{"compound": "Y2IrGa8", "space_group": "P4/mmm", "method": "r2SCAN", "width of the hyperbolic frequency range [eV]": 0.00, "mean interband ε″ (800–2500 nm)": 38}
{"compound": "Cs2GaO2", "space_group": "Ibam", "system": "wavelength: 555, thickness: 200", "method": "r2SCAN", "smallest principal plasma frequency ħω_p [eV]": 1.00, "intermediate-to-maximum principal plasma frequency ratio": 0.64, "width of the transparency window above the lowest plasmon [eV]": 4.69, "reflectivity at 555 nm [%]": 1, "plasmonic quality factor −ε1/ε2 at 555 nm": 0.00, "L* colour parameter": 14}
{"compound": "Ba2NiTeO6", "space_group": "R-3m", "method": "r²SCAN+U", "tellurium 5p occupation number per atom": 1.2, "mean energy of the filled tellurium 5p states measured from the valence band edge [eV]": -5.26, "oxygen 2p occupation number per atom": 5.2, "mean energy of the filled oxygen 2p states measured from the valence band edge [eV]": -2.15}
{"compound": "Zr5C2N3", "space_group": "I4/mmm", "system": "(110) surface, 6.9 Å film", "method": "LDA", "near-Fermi-level density of states (DOS, window half-width ≈ 0.2 eV) [states/eV per atom]": 0.272}
{"compound": "EuMnH5", "space_group": "Pnma", "method": "r2SCAN", "V/N [A^3/atom]": 8.7}
{"compound": "Rb2HgSnSe4", "space_group": "I-42m", "method": "r²SCAN+rVV10", "formation energy from the elements [eV/atom]": -0.89}
{"compound": "Ca3Ti2O7 (001) surface", "space_group": "I4/mmm", "system": "O termination above Ca, from the bulk band edges", "method": "HSE06", "surface electron affinity (EA) [eV]": 2.09}
{"compound": "KLiZnTe2", "space_group": "I-4m2", "method": "PET-OMat-S (machine-learned potential)", "softest optical mode frequency at q = 0 (negative if unstable) [cm⁻¹]": 60.05}
{"compound": "FeIn2O4", "space_group": "I41/amd", "system": "at 300 K", "method": "r²SCAN+U", "50% thermal conductivity accumulation frequency at 100 nm grain size [cm⁻¹]": 73, "90% thermal conductivity accumulation frequency at 100 nm grain size [cm⁻¹]": 195}
{"compound": "Bi3TaO7", "space_group": "P-1", "system": "holes", "method": "r²SCAN + SOC", "thermopower S with 1e+18 carriers/cm³ at 600 K [μV/K]": 689, "thermopower S with 1e+19 carriers/cm³ at 600 K [μV/K]": 492, "thermopower S with 1e+20 carriers/cm³ at 600 K [μV/K]": 298, "thermopower S with 1e+21 carriers/cm³ at 600 K [μV/K]": 119}
{"compound": "MnCo2Al", "space_group": "Fm-3m", "system": "(001)-plane biaxial strain: +1.6%", "method": "HSE06", "remark": "doubtful", "softest optical mode frequency at q = 0 (negative if unstable) [cm⁻¹]": 171.8}
{"compound": "amorphous Cu64La23Mg13", "method": "r2SCAN", "remark": "a learned potential made the glass; not converged", "Seebeck coefficient at 300 K [μV/K]": -2.1}
{"compound": "Li3BaP2", "space_group": "C2/m", "method": "r2SCAN", "effective mass of holes in the b direction [m_0]": 0.36, "valence-band hole effective mass at an angle of 4° to c [m_0]": 0.80, "hole mass 4° off the bc-plane normal [m_0]": 8.6}
{"compound": "ZrNiPd2", "space_group": "P4/mmm", "method": "r2SCAN", "theoretical band gap Eg [eV]": 0.00}
{"compound": "Ca2Mg2GeSi", "space_group": "P-6m2", "method": "r2SCAN", "Vzz(Ca) [×10²¹ V/m²]": -0.12, "Ca quadrupolar asymmetry parameter ηQ": 0.00, "absolute value of the nuclear quadrupole coupling constant of calcium [MHz]": 0.123, "highest-frequency Ca NQR line [MHz]": 0.026, "Vzz(Ge) [×10²¹ V/m²]": 3.55, "Ge quadrupolar asymmetry parameter ηQ": 0.00}
{"compound": "La2NiPdO6", "space_group": "C2/m", "method": "HSE06", "theoretical Eg^dir [eV]": 2.89}